DFT results

At the PET-OMat-S (machine-learned potential) level, Bi₂GeTe₄ (space group #119) shows a unit cell volume of 479.1 Å³ and a number of atoms in the cell of 14. At the MS2 level, GaNTi₂ MAX phase shows a unit cell volume (8 atoms) of 102.4 Å³ and a volume per atom of 12.80 Å³. At the r²SCAN+rVV10 level, Po₄RbSb₂ (space group #2) shows a unit cell volume of 532.3 Å³ and a number of atoms in the cell of 14. At the r²SCAN+U level, Co₃F₆O₆Sb₄ (space group #146) shows a unit cell volume (hexagonal axes, Z = 3) of 819.7 Å³. At the HSE06 level, MgO₂Rb₂ (space group #72) shows a unit cell volume (Z = 4) of 383.0 Å³. According to HSE06+D3, AsS₂ (space group #5) has a unit cell volume (Z = 8) of 598.7 Å³. At the SevenNet-l3i5 (machine-learned potential) level, Ruddlesden-Popper MnO₄Sr₂ (remark: not the ground state) shows a unit cell volume (14 atoms) of 187.6 Å³. According to r2SCAN, Mg₅O₈Sc₂ (space group #139) has a unit cell volume of 308.7 Å³ and a number of atoms in the cell of 30.